Computed values

YGeO3 (P21/c); DFT (r2SCAN); formation energy: -2.7 eV/atom
Ti3Ge (Pm-3n, cubic); DFT (r2SCAN); formation energy: -0.4 eV/atom
AgPt2Se2S2 (P2/m); r²SCAN+rVV10; formation energy: -0.4 eV/atom
AsCl5 (Pmmn, orthorhombic); r²SCAN+rVV10; formation energy: -0.7 eV/atom
BaFeSO6 (P312, trigonal); DFT-PBEsol; formation energy: -1.7 eV/atom
Ba2Cu2Te2Se (C2/m); DFT-PBEsol; formation energy: -1.0 eV/atom
Ta8AlGaGe2 (P422, tetragonal); vdW-DF2; formation energy: -0.1 eV/atom
Pd5Pt2Ga3 (C2/m, monoclinic); DFT (r2SCAN); formation energy: -0.6 eV/atom